DFT results

| crystal | functional | remark | electronic dielectric constant | static dielectric constant |
|---|---|---|---|---|
| a-SiO2–La2O3 (94.7 mol% SiO2, 5.3 mol% La2O3) | r2SCAN+rVV10 | a learned potential made the glass; the cells have voids | 2.35 | 5.58 |